Simulation summary

The Cl_{P} defect (6-fold site) in alpha-WP₂ (1 in every 24 substituted) was studied in HSE06 hybrid DFT, where its density of states within about 0.4 eV of the Fermi level equals 0.222 states/eV per atom.
The Mn_{Co} defect in CoAl₅ (I4/mcm) (1 in every 4 substituted) was studied in HISS, where its density of states within about 0.4 eV of the Fermi level equals 0.262 states/eV per atom, its spin polarisation near the Fermi level equals -15.12 %, its net spin moment of the cell equals 2.441 μB and its largest spin moment on one atom equals 2.923 μB.
Within r2SCAN meta-GGA, NbVCrAl (Ama2) (remark: doubtful: the average over energy may be far from the value at the Fermi level itself, and can even change the other way) is found to have a density of states within about 0.4 eV of the Fermi level of 1.083 states/eV per atom.
The V_{Be}[0] defect (12-fold site) in Be₁₇Hf₂ (R3̄m) (38-atom simulation cell) was studied in HSE06 hybrid DFT, where its density of states within about 0.4 eV of the Fermi level equals 0.153 states/eV per atom.
Within DFT-LDA, VPtSi (Pnma) (remark: not the ground state) is found to have a density of states within about 0.4 eV of the Fermi level of 0.876 states/eV per atom, a spin polarisation near the Fermi level of 9.61 % and a largest spin moment on one atom of 0.280 μB.
Within GGA-PBEsol, the Pb_{In} defect in InAu₂Sb (Pmmn) (doped with 12.5% lead) is found to have a density of states within about 0.4 eV of the Fermi level of 0.375 states/eV per atom.
Ta₁₂AlSi₅C₆ (P6̄2m) was studied in DFT-LDA, where its density of states within about 0.4 eV of the Fermi level equals 0.357 states/eV per atom.
Within HSE06 hybrid DFT, Ta₃Ru₄Al (R3̄m) is found to have a density of states within about 0.4 eV of the Fermi level of 0.559 states/eV per atom.